Simulation summary

- hcp zinc in P6$_3$/mmc: BLYP (remark: it relaxed far from the starting structure) C$_{66}$ 47.8 GPa [experiment: C66 67 GPa (single crystal, 298 K)]